compound	symmetry	theory	result
FeCo2Ga	Fm-3m	HSE03	cell volume 193.0 Å³; number of atoms in the cell 16
Mg4Sc2N	I4/mmm	DFT (PBEsol)	cell volume 289.0 Å³; number of formula units Z 2